Calculated properties

* trigonal ZrTi₂N₃ (P3̄m1), carbon-for-nitrogen substitution (site 2 of 4), 1 in 24: DFT-PBEsol ΔE_sub 1.76 eV